When BF7Sn2 (P3m1) is calculated with DFT-r2SCAN, the formation enthalpy is -2.69 eV atom⁻¹.
We ran DFT-HSE06 on Mg3TeO6 (R3) and found that its formation enthalpy is -2.17 eV atom⁻¹.